Calculations on BaSrW2O8 in I-4 with GAM yield a V/N of 16.5 Å3/atom. With r2SCAN, we obtain for ZrHfMg₃ in #186 a V/N of 22.1 Å3/atom. With r2SCAN+D3(BJ), we obtain for As2OS2 in Cmc21 a V/N of 20.2 Å3/atom. Calculations on InPt₂Zr in #131 with r2SCAN+SOC yield a V/N of 18.4 Å3/atom.